First-principles data

rock-salt BaO [Fm-3m], on the r2SCAN+rVV10 structure by r2SCAN → high-frequency dielectric constant ε_∞ 3.89; vs lab value: electronic permittivity = 4 (298 K)
orthorhombic barium copper telluride (BaCu2Te2) [Pnma] by r2SCAN+rVV10 → averaged Ba self-IFC 63 N/m, averaged Cu self-IFC 47 N/m, averaged Te self-IFC 106 N/m